Computed values

DFT-r2SCAN run on Ba₄Hf₃O₁₀ [I4/mmm, #139] finished: S_vib at 50 K = 42 J/(mol K), S_vib at 100 K = 143 J/(mol K), S_vib at 200 K = 320 J/(mol K), S_vib at 298 K = 452 J/(mol K), S_vib at 600 K = 722 J/(mol K), S_vib at 1000 K = 932 J/(mol K)
DFT-r2SCAN run on Bi₂GeO₅ [Cm, #8] finished: S_vib at 50 K = 32.8 J/(mol K), S_vib at 100 K = 74.4 J/(mol K), S_vib at 200 K = 146.4 J/(mol K), S_vib at 298 K = 204.0 J/(mol K), S_vib at 600 K = 325.6 J/(mol K), S_vib at 1000 K = 423.2 J/(mol K)
r²SCAN+rVV10 run on Sb4Se3S3 [P21/m] finished: S_vib at 50 K = 65 J/(mol K), S_vib at 100 K = 160 J/(mol K), S_vib at 200 K = 301 J/(mol K), S_vib at 298 K = 394 J/(mol K), S_vib at 600 K = 563 J/(mol K), S_vib at 1000 K = 690 J/(mol K)
DFT-r2SCAN run on wurtzite-derived Mg2SbN3 [Cmc21] finished: S_vib at 50 K = 4.2 J/(mol K), S_vib at 100 K = 19.2 J/(mol K), S_vib at 200 K = 58.8 J/(mol K), S_vib at 298 K = 96.6 J/(mol K), S_vib at 600 K = 183.6 J/(mol K), S_vib at 1000 K = 255.6 J/(mol K)
r²SCAN+U run on Fe₂SiO₄ olivine finished: S_vib at 50 K = 5.6 J/(mol K), S_vib at 100 K = 28.0 J/(mol K), S_vib at 200 K = 79.8 J/(mol K), S_vib at 298 K = 125.3 J/(mol K), S_vib at 600 K = 225.4 J/(mol K), S_vib at 1000 K = 308.7 J/(mol K) [experimental value: standard entropy = 148 J/(mol K) (fayalite, 298 K)]
DFT-r2SCAN run on half-Heusler GdPtSb finished: S_vib at 50 K = 18.0 J/(mol K), S_vib at 100 K = 51.6 J/(mol K), S_vib at 200 K = 97.5 J/(mol K), S_vib at 298 K = 126.0 J/(mol K), S_vib at 600 K = 177.6 J/(mol K), S_vib at 1000 K = 215.7 J/(mol K)
r²SCAN+rVV10 run on MnZrSe₄ [C2/m, #12] finished: S_vib at 50 K = 28.2 J/(mol K), S_vib at 100 K = 81.6 J/(mol K), S_vib at 200 K = 165.0 J/(mol K), S_vib at 298 K = 220.8 J/(mol K), S_vib at 600 K = 322.8 J/(mol K), S_vib at 1000 K = 398.4 J/(mol K)
r²SCAN+U run on NiSnSbO₆ [C2/c, #15] finished: S_vib at 50 K = 10.8 J/(mol K), S_vib at 100 K = 40.5 J/(mol K), S_vib at 200 K = 108.9 J/(mol K), S_vib at 298 K = 169.2 J/(mol K), S_vib at 600 K = 303.3 J/(mol K), S_vib at 1000 K = 412.2 J/(mol K)
r²SCAN+rVV10 run on NaSnP [P63mc] finished: S_vib at 50 K = 15.0 J/(mol K), S_vib at 100 K = 40.5 J/(mol K), S_vib at 200 K = 80.4 J/(mol K), S_vib at 298 K = 107.4 J/(mol K), S_vib at 600 K = 157.8 J/(mol K), S_vib at 1000 K = 195.6 J/(mol K)
r²SCAN+U run on SrMgNiF₆ [P3̄1c, #163] finished: S_vib at 50 K = 17.1 J/(mol K), S_vib at 100 K = 58.5 J/(mol K), S_vib at 200 K = 145.8 J/(mol K), S_vib at 298 K = 216.0 J/(mol K), S_vib at 600 K = 360.0 J/(mol K), S_vib at 1000 K = 471.6 J/(mol K)
r²SCAN+U run on K-jarosite (KFe₃(SO₄)₂(OH)₆) finished: S_vib at 50 K = 23 J/(mol K), S_vib at 100 K = 94 J/(mol K), S_vib at 200 K = 250 J/(mol K), S_vib at 298 K = 387 J/(mol K), S_vib at 600 K = 707 J/(mol K), S_vib at 1000 K = 988 J/(mol K)
DFT-r2SCAN run on SrMgP₃O₂N₅ [P2₁/c, #14] finished: S_vib at 50 K = 10 J/(mol K), S_vib at 100 K = 37 J/(mol K), S_vib at 200 K = 103 J/(mol K), S_vib at 298 K = 166 J/(mol K), S_vib at 600 K = 319 J/(mol K), S_vib at 1000 K = 456 J/(mol K)
DFT-r2SCAN run on BaSrCu₂Se₂F₂ [P4mm, #99] finished: S_vib at 50 K = 47.2 J/(mol K), S_vib at 100 K = 122.4 J/(mol K), S_vib at 200 K = 234.4 J/(mol K), S_vib at 298 K = 308.8 J/(mol K), S_vib at 600 K = 444.0 J/(mol K), S_vib at 1000 K = 545.6 J/(mol K)
DFT-r2SCAN run on In₂Ga₃P₃S₃ [Pmm2, #25] finished: S_vib at 50 K = 41 J/(mol K), S_vib at 100 K = 110 J/(mol K), S_vib at 200 K = 233 J/(mol K), S_vib at 298 K = 326 J/(mol K), S_vib at 600 K = 506 J/(mol K), S_vib at 1000 K = 644 J/(mol K)
DFT-r2SCAN run on Mn₃TiSe₆ [R3, #146] finished: S_vib at 50 K = 45 J/(mol K), S_vib at 100 K = 138 J/(mol K), S_vib at 200 K = 280 J/(mol K), S_vib at 298 K = 374 J/(mol K), S_vib at 600 K = 544 J/(mol K), S_vib at 1000 K = 671 J/(mol K)
r²SCAN+rVV10 run on La₂PdS₃ [C2/c, #15] finished: S_vib at 50 K = 32.4 J/(mol K), S_vib at 100 K = 82.2 J/(mol K), S_vib at 200 K = 161.4 J/(mol K), S_vib at 298 K = 215.4 J/(mol K), S_vib at 600 K = 316.2 J/(mol K), S_vib at 1000 K = 391.8 J/(mol K)